DFT results

the antimony(01-12)/1L-MoTe2 contact was studied in r²SCAN+rVV10 with HSE06 band edges (remark: this method failed a lab check: a barrier's change between two contacts, against spectra), where its n-type barrier height equals 0.603 eV and its p-type barrier height equals 0.773 eV. Within r²SCAN, monoclinic B4 K6 Nb3 O24 Os3 (space group No. 12) is found to have a largest atomic magnetic moment of 1.19 μ_B, a saturation magnetic polarisation J_s of 0.00 T and a magnetic energy difference ΔE = E_other − E_FM (lowest-energy other order) of -151 meV per magnetic atom.